- NbBr2Cl2 (Cm, No. 8): HSE06 hybrid DFT calculated minimum direct band gap 1.93 eV
- CsGaTeSe (C2/m, No. 12): r2SCAN+rVV10 calculated minimum direct band gap 2.43 eV
- KBa2NPo (Cmcm, No. 63): HSE06 hybrid DFT calculated minimum direct band gap 1.59 eV
- CsAlSiO4 (Pna21, No. 33): r2SCAN0 calculated minimum direct band gap 7.56 eV, density 3.70 g/cc, energy relative to the most stable decomposition products -54 meV atom⁻¹